Within r2SCAN+D3(BJ), triclinic NbTe2Br2 (P-1) ((001) plane strained biaxially by +4.5%) (remark: without LO-TO splitting) is found to have a highest optical phonon frequency at Γ of 260 1/cm.